Calculated properties

TaMo4(130) [I4/m] | r²SCAN | surface energy per unit area: 3.03 J m⁻²
YMg2In3 [Pmmm], (111) surface | r²SCAN | surface energy per unit area: 0.73 J m⁻²
BiMoO4(121) [Pnna] | r²SCAN | surface energy per unit area: 0.66 J m⁻²
CdSbP(130) [C2] | r2SCAN+rVV10 (remark: may be polar) | surface energy per unit area: 0.63 J m⁻²
In3Ga3As2P4(107) [I-42d] | r²SCAN | surface energy per unit area: 0.80 J m⁻²
NiCu3Al3(11-20) [R3m], 5.4 Å thick film | EAM (force field) | surface energy per unit area: 1.48 J m⁻²
Sc2PdCu(100) [P4/mmm], half a layer of Sc termination above PdCu | r²SCAN | surface energy per unit area: 1.80 J m⁻²
Li2CoO2(0001) [P-3m1] | r2SCAN+U+rVV10 | surface energy per unit area: 0.68 J m⁻²
BaCuSn(110) [C2/m], 8.3 Å thick film | SevenNet-0 (machine-learned potential) | surface energy per unit area: 0.71 J m⁻²
alpha-Rh2As(110) | r²SCAN | surface energy per unit area: 1.63 J m⁻²
Ge5TeSe4(11-20) [R3m] | r2SCAN+rVV10 | surface energy per unit area: 0.41 J m⁻²
gamma-CuBr [F-43m], (110) surface | r2SCAN+rVV10 | surface energy per unit area: 0.20 J m⁻²